Calculated properties

crystal & space group & theory & result \\
\hline
trigonal ZrSiC$_2$ & P3m1, trigonal & r2SCAN & unit cell volume 106.7 Å³; number of formula units Z 2 \\
monoclinic InGa$_2$Se$_4$ & Cc, monoclinic & r2SCAN+rVV10 & unit cell volume 1509 Å³; number of atoms in the cell 56 \\
orthorhombic TiWO$_5$ & Pmn2$_1$, orthorhombic & PBE & unit cell volume (14 atoms) 189.7 Å³; volume per atom 13.55 Å³ \\
cubic BaZrIrAl & F$\bar{4}$3m, cubic & HSEsol & unit cell volume 319.2 Å³; number of formula units Z 4 \\
monoclinic AlB$_3$Sb$_3$As & Pm, monoclinic & r2SCAN+SOC & unit cell volume (8 atoms) 155.7 Å³ \\
cubic Mg$_2$PtAg & Fm$\bar{3}$m, cubic & r2SCAN & unit cell volume (16 atoms) 265.2 Å³; volume per atom 16.58 Å³ \\
orthorhombic BaTeF$_6$ & P2$_1$2$_1$2$_1$, orthorhombic & r2SCAN+rVV10 & unit cell volume (Z = 4) 458.2 Å³ \\
cubic Ta$_3$Ni & Pm$\bar{3}$n, cubic & PBEsol & unit cell volume (Z = 2) 128.2 Å³ \\
triclinic FeHf(BO$_3$)$_2$ & P$\bar{1}$, triclinic & PBE & unit cell volume (Z = 1) 102.8 Å³; volume per atom 10.28 Å³ \\
orthorhombic MgHg$_3$S$_2$Te$_2$ & Amm2, orthorhombic & r2SCANh & unit cell volume (16 atoms) 474.1 Å³ \\
monoclinic PbReO$_4$F & P2$_1$, monoclinic & r2SCAN+rVV10 & unit cell volume (14 atoms) 203.4 Å³ \\
monoclinic Co$_2$PtO$_5$ & C2/c, monoclinic & r2SCAN & unit cell volume 307.5 Å³; number of atoms in the cell 32 \\
tetragonal Cs$_7$O$_2$Te & I4/mmm, tetragonal & r2SCAN+rVV10 & unit cell volume (20 atoms) 1000 Å³ \\
tetragonal Fr$_2$NaLiTe$_2$ & P$\bar{4}$m2, tetragonal & r2SCAN & unit cell volume 237.2 Å³; number of atoms in the cell 6 \\
orthorhombic FrHPo & Amm2, orthorhombic & HSE06 & unit cell volume 470.2 Å³; number of formula units Z 4 \\
tetragonal FeIr$_2$Rh & I4/mmm, tetragonal & PBEsol & unit cell volume 106.3 Å³; number of atoms in the cell 8; volume per atom 13.29 Å³ \\